Calculated properties

Task: estimate the r2SCAN+rVV10 result for GeIr₂O₇ in #14.
Answer: cell volume (80 atoms) 807.2 Å³

Q: What does hybrid DFT (HSE06) give for Ag₃SbO₄ in #91?
A: The cell volume is 452.3 Å³, the number of atoms in the cell is 32 and the volume per atom is 14.14 Å³.

Task: estimate the r2SCAN+rVV10 result for RbPbInTe3 in Cmcm.
Answer: cell volume 900.2 Å³ and number of atoms in the cell 24

Task: estimate the DFT-PBEsol result for LuNi2Cu2Be in Cmmm.
Answer: cell volume 152.8 Å³ and number of formula units Z 2

Q: What does DFT (r2SCAN) give for ZrNbPt₆ in #123?
A: The cell volume (8 atoms) is 127.8 Å³.

Task: estimate the DFT-PBEsol result for Cs₂Ag₂ZrSe₄ in #1.
Answer: cell volume 573.9 Å³, number of atoms in the cell 18 and volume per atom 31.89 Å³

Task: estimate the r2SCAN0 result for EuWO₄ in #88.
Answer: cell volume (24 atoms) 347.3 Å³

Task: estimate the r2SCAN+rVV10 result for rocksalt AgI.
Answer: cell volume 223.5 Å³ and number of formula units Z 4